With DFT-PBEsol, we obtain for Mg2Pt5As2 [P4/mmm] a cell volume V of 148.5 Å³ and a number of atoms in the cell of 9. Calculations on LaYBi2 [P4/mmm] with DFT (r2SCAN) yield a unit cell volume of 137.5 Å³ and a number of formula units Z of 1. With DFT (r2SCAN), we obtain for BeCdGe2As4 [I-4] a unit cell volume of 358.9 Å³ and a number of atoms in the cell of 16. Calculations on ZrNbSi2 [Pmmm] with DFT (LDA) yield a volume of the conventional unit cell (4 atoms) of 64.58 Å³. Calculations on Ru2Ge3 [P-4c2] with SevenNet-0 (machine-learned potential) yield a unit cell volume (20 atoms) of 314.6 Å³. With SCAN, we obtain for HCdOBr [P6_3mc] a cell volume of 130.1 Å³, a number of atoms in the cell of 8 and a volume per atom of 16.26 Å³. Calculations on CoRhO3 [R-3] with DFT (r2SCAN) yield a volume of the conventional unit cell (hexagonal axes) of 284.7 Å³ and a number of formula units Z of 6. With DFT-PBEsol, we obtain for NaGaCl3Br [P1] a cell volume V (Z = 1) of 178.3 Å³ and a volume per atom of 29.72 Å³. With r²SCAN+U, we obtain for MnScMoO4 [Imma] a unit cell volume (Z = 4) of 347.5 Å³ and a volume per atom of 12.41 Å³. With DFT (LDA), we obtain for Mg2SSe [P3m1] a volume of the conventional unit cell of 96.42 Å³ and a number of atoms in the cell of 4. Calculations on CaTiIr [P4/nmm] with SOGGA11 yield a volume of the conventional unit cell of 140.5 Å³ and a number of formula units Z of 2. Calculations on Cs2AgMnCl6 [I4/mmm] with hybrid DFT (HSE06) yield a volume of the conventional unit cell of 585.2 Å³, a number of formula units Z of 2 and a volume per atom of 29.26 Å³. With PET-OMat-S (machine-learned potential), we obtain for NbSn [Pm-3m] a volume of the unit cell of 40.09 Å³, a number of atoms in the cell of 2 and a volume per atom of 20.05 Å³. Calculations on CaZnAgSi2 [I-4m2] with DFT (r2SCAN) yield a unit-cell volume of 183.9 Å³, a number of atoms in the cell of 10 and a volume per atom of 18.39 Å³. With r²SCAN-L, we obtain for CaZr2Co2 [I4/mmm] a volume of the unit cell of 199.5 Å³, a number of atoms in the cell of 10 and a volume per atom of 19.95 Å³. Calculations on BaMoSiO6 [Fddd] with hybrid DFT (HSE06) yield a unit cell volume (Z = 16) of 2202 Å³ and a volume per atom of 15.29 Å³. With r²SCAN+D4, we obtain for InGa3PBi3 [Amm2] a conventional cell volume of 480.5 Å³ and a number of formula units Z of 2. With optB86b-vdW, we obtain for VWCu2 [Cmmm] a volume of the unit cell (8 atoms) of 105.0 Å³. With DFT (r2SCAN), we obtain for Ti5Ga3B [P6_3/mcm] a unit cell volume of 270.2 Å³, a number of atoms in the cell of 18 and a volume per atom of 15.01 Å³. Calculations on Sr3Mg2Ag2Bi4 [P-3m1] with DFT (r2SCAN) yield a volume of the unit cell of 343.1 Å³, a number of formula units Z of 1 and a volume per atom of 31.19 Å³. Calculations on K2BaGeO4 [I-4] with LAK yield a cell volume (Z = 2) of 326.5 Å³. Calculations on KBa2Ta3O10 [Amm2] with hybrid DFT (HSE06) yield a volume of the unit cell of 458.6 Å³ and a number of formula units Z of 2. With DFT-PBEsol, we obtain for Fe2PtNi9 [Cmmm] a cell volume (Z = 2) of 263.4 Å³. With DFT (r2SCAN), we obtain for sodium pentahydrogen bis(phosphate) [P2_1/c] a unit cell volume (Z = 4) of 686.7 Å³.